MgCd2HgTe4 (I-42m) by DFT-r2SCAN -> harmonic mean of the directional hole effective masses 0.236 m_0